Within OFR2, VTiSe₃Te (space group Cm, #8) (remark: another spin order may be lower) is found to have a net magnetic moment of 1.31 μB/formula unit.
KNaSiF₆ (space group Pna2₁, #33) was studied in r2SCAN meta-GGA, where its magnetic moment equals 0.00 μB/formula unit.